r2SCAN+rVV10 run on SbAsTe3 [Pnma] finished: conventional cell volume (Z = 4) = 632.8 Å³
DFT (PBEsol) run on Sc2BiTe [R-3m] finished: conventional cell volume (hexagonal axes, Z = 3) = 303.1 Å³
r2SCAN+rVV10 run on InGaN2 [P3m1] finished: conventional cell volume = 53.63 Å³, number of formula units Z = 1
r2SCAN+rVV10 run on FeTiO4 [Cmmm] finished: conventional cell volume = 120.8 Å³, number of atoms in the cell = 12, volume per atom = 10.07 Å³